First-principles data

Q: What does r²SCAN give for C2TaTb [#166] (remark: 4f moments left out)?
A: The total magnetic moment is 0.00 μB/formula unit.

Task: estimate the r²SCAN result for GaPSi [#160].
Answer: total magnetic moment 0.00 μB/formula unit